DFT results

According to B3LYP, Mg<sub>2</sub>SnCdSe<sub>4</sub> (C2/m) (under biaxial strain of -1.5% in the (010) plane) has a calculated smallest direct gap of 2.539 eV. At the DFT (r2SCAN) level, ZnGa<sub>2</sub> (I4/mmm) shows a nearest neighbours (Zn–Ga) of 2.81 Å. At the DFT (r2SCAN) level, TiMnCo<sub>2</sub>Ir<sub>2</sub>In<sub>2</sub> (P-4m2) shows a bulk modulus of 172 GPa. According to DFT (r2SCAN), the (11-20) surface of Mg3TeO6 (R-3) has a surface ionization energy of 5.78 eV. According to DFT (r2SCAN), ScTiNb (P4/nmm) has a largest spin moment within a sphere of 0.96 μB. According to DFT (r2SCAN), Ba<sub>2</sub>Zr<sub>3</sub>O<sub>8</sub> (C2/m) has a gap slope with pressure of 0.5 meV/GPa, a calculated gap slope with log volume of -0.06 eV, a calculated least direct gap slope with log volume of -0.84 eV and a hydrostatic bulk modulus of 105 GPa. At the vdW-DF-C09 level, Rh<sub>4</sub>Ni<sub>3</sub>Ge(100) (I4/mmm) (9.5 Å thick film) shows a net magnetic moment of 0.23 μB per atom. At the DFT (r2SCAN) level, LaSc<sub>2</sub>Pt<sub>2</sub> (I4/mmm) shows a spin polarisation at Fermi level of 19 %. At the r²SCAN+SOC level, Tl(NH<sub>3</sub>)<sub>2</sub>Br (C2/c) shows a valence spin splitting of 0.00 meV, a valence spin splitting coefficient α of 0.00 eV Å, a conduction spin splitting of 0.00 meV and a conduction spin splitting coefficient α of 0.00 eV Å. At the r²SCAN with HSE06 band edges level, a vacancy on the oxygen sublattice in YOF (P2<sub>1</sub>/c) (remark: further charges may be stable) shows an emission width at 300 K (electron capture at charge +2) of 0.70 eV. According to r²SCAN+rVV10, HgCdRe<sub>2</sub>O<sub>8</sub> (C2/m) has an energy above hull of 47 meV/atom, a cohesive energy of 4.92 eV/atom, a density of 6.17 g/cm³ and a formation energy with spin-orbit coupling of -1.496 eV/atom. At the DFT (r2SCAN) level, CaPt<sub>2</sub>B (P6<sub>2</sub>22) shows an electrons per atom (filled shells, Pt 5d) of 9.0, a band centre from the Fermi level (filled shells, Pt 5d) of -3.46 eV, an electrons per atom (filled shells, B 2p) of 2.6 and a band centre from the Fermi level (filled shells, B 2p) of -4.13 eV.